CuInC4N4 (P-43m, cubic)
functional: HSE06+BSE
ground-state direct-exciton binding energy: 1.757 eV
energy of the lowest optically active exciton: 3.078 eV
refractive index at 589 nm including excitonic effects: 1.857

lithium cerium neptunium selenide Li2CeNpSe4 (P2/m, monoclinic)
functional: r²SCAN
energy above the convex hull: 3 meV per atom
cohesive energy Ec: 4.54 eV/atom
mass density: 5.84 g cm⁻³
heat of formation with spin-orbit effects included: -1.814 eV/atom

mercury iridium fluoride Hg2IrF6 (P4_2/mnm, tetragonal)
functional: r2SCAN+rVV10
total magnetic moment per atom: 0.1 Bohr magnetons per atom

Tm2O2(CN2) (P-3m1, trigonal)
functional: r²SCAN
mean phonon frequency ⟨ω⟩ for Tm atoms: 146 cm⁻¹
mean phonon frequency ⟨ω⟩ for C atoms: 861 cm⁻¹
mean phonon frequency ⟨ω⟩ for O atoms: 470 cm⁻¹
mean phonon frequency ⟨ω⟩ for N atoms: 564 cm⁻¹

Pa-3 PdSb2(100) on Fm-3m MgO(100)
functional: r2SCAN+rVV10 with HSE06 band edges
remark: this method failed a lab check: a barrier's change between two metals on one substrate
Schottky barrier height for electrons: 4.73 eV
Schottky barrier height for holes: 1.97 eV

cadmium mercury zinc selenide CdHg3ZnSe5 (Imm2, orthorhombic), (100) surface plane, 8.5 Å film
functional: HSE06
theoretical band-gap energy: 1.6 eV

Ag-In-Ga compound Ag2InGa (R3m, rhombohedral)
functional: r²SCAN
interband contribution to ε2 at 3 eV: 6.9
interband contribution to ε2 at 5 eV: 3.0

C16H26B2N2O8 (P1)
functional: r2SCAN+rVV10
dNN(H–O): 0.99 angstrom
dNN(H–N): 1.03 angstrom
dNN(C–H): 1.08 angstrom
dNN(C–O): 1.25 angstrom
dNN(B–O): 1.36 angstrom
nearest-neighbour spacing d(C–C): 1.39 angstrom

scandium rhodium antimonide ScRhSb (F-43m, cubic)
functional: r²SCAN
electron-phonon coupling strength: 0.48
relative contribution of the three lowest phonon branches to λ: 34 %
SC transition temperature (Tc): 0.96 K
anisotropic superconducting transition temperature: 1.0 K
superconducting transition temperature from the McMillan formula: 1.1 K
superconducting transition temperature from the Allen–Dynes formula: 1.1 K

alpha-PbO2-type tin dioxide, H at an interstitial site
functional: HSE06
E(+/0) - E_VBM: 3.11 eV
E_CBM - E(+/0): 0.02 eV

C4H14Cl4N2Pd (P2_1/c, monoclinic)
functional: r2SCAN+rVV10
dNN(N–H): 1.03 angstrom
dNN(H–C): 1.09 angstrom
dNN(H–Cl): 2.19 angstrom
dNN(Pd–Cl): 2.33 angstrom

Pd-In-Sn compound Pd3In2Sn3 (R-3m, rhombohedral)
functional: WC
near-Fermi-level density of states (DOS, window half-width ≈ 0.2 eV): 0.364 states/eV per atom